{"compound": "InRuO4", "space_group": "P2/c", "method": "r2SCAN", "shear modulus [GPa]": 75, "Young's modulus [GPa]": 199}
{"compound": "LaY2In", "space_group": "I-4m2, #119", "method": "MACE-MPA-0 (machine-learned potential)", "bulk modulus [GPa]": 42}
{"compound": "monoclinic ScTaO4(010) on a monoclinic MgWO4(010) substrate", "method": "r²SCAN+rVV10", "work of separation [J/m²]": 2.03, "shortest distance across [Å]": 2.11, "interface dipole [eV]": 0.344}
{"compound": "CdGaSbTe", "space_group": "R3m", "system": "at 600 K", "method": "r²SCAN+rVV10", "lattice thermal conductivity (a) [W/(m K)]": 3.0, "lattice thermal conductivity (b) [W/(m K)]": 3.0, "lattice thermal conductivity (c) [W/(m K)]": 2.4}
{"compound": "La3YP4", "space_group": "Pm-3m, #221", "method": "PBEsol", "calculated band gap [eV]": 0.00}
{"compound": "Ta4VW5", "space_group": "P4/mmm", "method": "r2SCAN", "resistivity times mean free path along worst axis [×10⁻¹⁶ Ω m²]": 9.07}
{"compound": "Sr2Pd4ZnSb3", "space_group": "P-4m2, #115", "method": "r2SCAN", "field gradient Vzz (Sr) [×10²¹ V/m²]": 0.38, "field gradient's asymmetry (Sr)": 0.83, "quadrupole coupling size (Sr) [MHz]": 2.78, "highest NQR line (Sr) [MHz]": 0.437, "field gradient Vzz (Zn) [×10²¹ V/m²]": 3.48, "field gradient's asymmetry (Zn)": 0.00}
{"compound": "La3Mg7Al4", "space_group": "C2/m", "method": "r2SCAN", "interband ε2 (0.5 eV)": 73, "interband ε2 (0.75 eV)": 45, "interband ε2 (1 eV)": 45, "interband ε2 (1.25 eV)": 37, "interband ε2 (1.5 eV)": 29, "interband ε2 (2 eV)": 21}